{"formula": "Cs3HSe2O8", "sg": "C2/m", "case": "electrons", "xc": "r²SCAN with spin–orbit coupling", "thermoelectric power at 300 K and a carrier density of 1e+18 cm⁻³ [μV/K]": -419, "thermoelectric power at 300 K and a carrier density of 1e+19 cm⁻³ [μV/K]": -227, "thermoelectric power at 300 K and a carrier density of 1e+20 cm⁻³ [μV/K]": -77}
{"formula": "HfPtGe", "sg": "#62", "case": "free carriers (electrons)", "xc": "HSE06 with spin–orbit coupling", "thermoelectric power at 300 K and a carrier density of 1e+18 cm⁻³ [μV/K]": -12, "thermoelectric power at 300 K and a carrier density of 1e+19 cm⁻³ [μV/K]": -14, "thermoelectric power at 300 K and a carrier density of 1e+20 cm⁻³ [μV/K]": -30, "thermoelectric power at 300 K and a carrier density of 1e+21 cm⁻³ [μV/K]": -19}
{"formula": "BaLaAgSeS2", "sg": "Cmcm", "case": "electrons", "xc": "r²SCAN with spin–orbit coupling", "thermoelectric power at 300 K and a carrier density of 1e+18 cm⁻³ [μV/K]": -496, "thermoelectric power at 300 K and a carrier density of 1e+19 cm⁻³ [μV/K]": -300, "thermoelectric power at 300 K and a carrier density of 1e+20 cm⁻³ [μV/K]": -124, "thermoelectric power at 300 K and a carrier density of 1e+21 cm⁻³ [μV/K]": -30}
{"formula": "Li2O2", "sg": "#187", "case": "p-type transport", "xc": "HSE06 with spin–orbit coupling", "thermoelectric power at 300 K and a carrier density of 1e+18 cm⁻³ [μV/K]": 673, "thermoelectric power at 300 K and a carrier density of 1e+19 cm⁻³ [μV/K]": 476, "thermoelectric power at 300 K and a carrier density of 1e+20 cm⁻³ [μV/K]": 284, "thermoelectric power at 300 K and a carrier density of 1e+21 cm⁻³ [μV/K]": 117}